Computed values

BiAlV2O8 [P-3m1] was studied in r2SCAN shifted to the HSE06 gap+SOC, where its E_onset (direct absorption, α = 1/μm) equals 3.56 eV, its calculated optical absorption onset relative to Eg equals 0.20 eV, its E_onset (direct absorption, α = 10/μm) equals 3.90 eV, its direct-transition absorption coefficient α(589 nm) equals 0.00 per μm and its ideal PCE at 0.5 μm absorber thickness (direct transitions only) equals 1.0 %.